Computed values

Calculations on MnFe₂Ni in I4/mmm ((001) biaxial strain, ε = -1%) with PBEsol+DMFT yield a γ of 56.60 mJ/(mol K²).